DFT results

TaIr2Al (P4/mmm)
functional: r²SCAN
softest optical mode frequency at q = 0 (negative if unstable): 104.4 cm^-1
phonon-induced electrical resistivity in the c direction at 300 K: 8.049 μΩ cm
λ: 0.711
electronic mean free path ℓ at 300 K: 18.38 nm

Al3P2As (I-4m2)
functional: GGA-PBEsol
softest optical mode frequency at q = 0 (negative if unstable): 101.5 cm^-1
orientationally averaged electronic relative permittivity εr,∞: 8.716
direction-averaged lattice contribution to the thermal conductivity at 300 K: 42.15 W/m-K
lattice contribution to the thermal conductivity normal to the c axis at 300 K: 47.80 W/m-K
orientation-averaged phonon thermal conductivity at 300 K for isotopically pure material: 42.15 W/m-K
directionally averaged long-wavelength refractive index: 2.952

TiRu3Al2 (P-3m1)
functional: r²SCAN
softest optical mode frequency at q = 0 (negative if unstable): 180.8 cm^-1

YAgO2 (P63/mmc)
functional: GGA-PBEsol
softest optical mode frequency at q = 0 (negative if unstable): 30.16 cm^-1
direction-averaged lattice contribution to the thermal conductivity at 300 K: 13.52 W/m-K
lattice contribution to the thermal conductivity normal to the c axis at 300 K: 11.67 W/m-K
lattice thermal conductivity in the c direction at 300 K: 17.20 W/m-K
orientation-averaged phonon thermal conductivity at 300 K for isotopically pure material: 13.61 W/m-K

ordered MoS1.5Se0.5 (P3m1), [11-20]–[0001] shear strain: +3.6%
functional: GFN1-xTB (tight binding)
remark: doubtful: it relaxed to a cell whose proportions differ from the given one's by over 8%
softest optical mode frequency at q = 0 (negative if unstable): 19.06 cm^-1

HfTi2NbN4 (P-6m2)
functional: PET-OMAD-S (machine-learned potential)
softest optical mode frequency at q = 0 (negative if unstable): 93.45 cm^-1

NaN3 (C2/m)
functional: GGA-PBEsol
softest optical mode frequency at q = 0 (negative if unstable): 122.1 cm^-1
orientationally averaged electronic relative permittivity εr,∞: 2.369
directionally averaged long-wavelength refractive index: 1.539
observed: NaN3 (R-3m): electronic permittivity 2.2, refractive index 1.38 (in the basal plane)

CuPt (P-6m2)
functional: PET-OMat-S (machine-learned potential)
softest optical mode frequency at q = 0 (negative if unstable): 94.00 cm^-1